{"formula": "ScP5", "sg": "P21/m", "case": "at 300 K", "xc": "r²SCAN", "100 × F_cubic/F_harmonic at classical thermal displacements": 16, "percentage of the inverse lifetime of heat-carrying phonons due to four-phonon collisions": 5, "tunnelling contribution as a percentage of thermal conductivity": 1}
{"formula": "beta-CdC2O4", "case": "temperature: 300 K", "xc": "r²SCAN", "100 × F_cubic/F_harmonic at classical thermal displacements": 13}
{"formula": "Mg2Ga2Te2S3", "sg": "P-3m1", "case": "at 300 K", "xc": "r²SCAN+rVV10", "100 × F_cubic/F_harmonic at classical thermal displacements": 20, "percentage of the inverse lifetime of heat-carrying phonons due to four-phonon collisions": 9, "tunnelling contribution as a percentage of thermal conductivity": 5}
{"formula": "orthorhombic SiP2", "sg": "Pnma", "case": "temperature: 600 K", "xc": "r²SCAN+rVV10", "100 × F_cubic/F_harmonic at classical thermal displacements": 19, "percentage of the inverse lifetime of heat-carrying phonons due to four-phonon collisions": 13, "tunnelling contribution as a percentage of thermal conductivity": 1}